Calculated properties

According to r2SCAN+rVV10 with HSE06 band edges, a tin(110) [I41/amd]/lithium orthotantalate (010) [C2/c] stack (remark: this method failed a lab check: a barrier's change between two metals on one substrate) has an E_c − E_F at the interface of 2.31 eV and an E_F − E_v at the interface of 3.85 eV.

According to r2SCAN+rVV10 with HSE06 band edges, the B-type pentoxide-structured niobium pentoxide (111)/platinum(001) interface has an E_c − E_F at the interface of 1.04 eV.

According to r2SCAN+rVV10 with HSE06 band edges, a ThNi2(0001) [P6/mmm]/calcium oxide (100) [Fm-3m] stack (remark: this method failed a lab check: a barrier's change between two metals on one substrate) has an E_c − E_F at the interface of 2.40 eV and an E_F − E_v at the interface of 2.91 eV.

According to r2SCAN with HSE06 band edges, the gallium nitride (000-1)–dimolybdenum boride interface (remark: this method failed its lab check) has an E_c − E_F at the interface of 0.55 eV and an E_F − E_v at the interface of 2.60 eV.

According to r2SCAN+rVV10 with HSE06 band edges, monolayer GeSe on Os(10-10) (remark: the sheet didn't stay whole; this method failed a lab check: a barrier's change between two contacts, against spectra) has an E_c − E_F at the interface of 0.966 eV and an E_F − E_v at the interface of 0.904 eV.

At the r2SCAN+rVV10 with HSE06 band edges level, a PdCoO2(01-12) [R-3m]/lithium peroxide (0001) [P63/mmc] stack (remark: this method failed a lab check: a barrier's change between two metals on one substrate) shows an E_c − E_F at the interface of 3.28 eV and an E_F − E_v at the interface of 1.08 eV.

According to r2SCAN+rVV10 with HSE06 band edges, Fd-3m LaNi2(100) on Fd-3m ZnAl2S4(100) (remark: this method failed a lab check: a barrier's change between two metals on one substrate) has an E_c − E_F at the interface of 0.53 eV and an E_F − E_v at the interface of 2.88 eV.

At the r2SCAN+rVV10 with HSE06 band edges level, a purple plague (111) contact to monolayer MoSSe (Se side down) (remark: this method failed a lab check: a barrier's change between two contacts, against spectra) shows an E_c − E_F at the interface of 0.747 eV and an E_F − E_v at the interface of 1.201 eV.

At the r2SCAN+rVV10 with HSE06 band edges level, P6422 TaSi2(0001) on R-3m BaTiF6(11-20) (remark: this method failed a lab check: a barrier's change between two metals on one substrate) shows an E_c − E_F at the interface of 0.57 eV and an E_F − E_v at the interface of 6.07 eV.

At the r2SCAN with HSE06 band edges level, the zinc selenide (110)–Er3Si5 interface (remark: this method failed a lab check: a barrier's change between two contacts on one III–V crystal; this method failed a lab check: a barrier's change between two nitrides or other such compounds on Si or Ge; 4f levels left out) shows an E_c − E_F at the interface of 0.96 eV and an E_F − E_v at the interface of 1.33 eV.

At the DFT-r2SCAN level, C_Si substitutional impurity at the NiSi2(110)∥Si(110) interface (1.59 × 10¹⁴ atoms per square centimeter) (remark: another sort of site lies lower; an idealized interface; this method failed its lab check) shows a Schottky barrier height for electrons of 0.37 eV and a Schottky barrier height to p-type material, φ_Bp of 0.41 eV.

According to r2SCAN+rVV10 with HSE06 band edges, a scandium monoselenide (100) [Fm-3m]/cadmium cyanamide (01-12) [R-3m] stack (remark: this method failed a lab check: a barrier's change between two metals on one substrate) has an E_c − E_F at the interface of 1.06 eV and an E_F − E_v at the interface of 2.54 eV.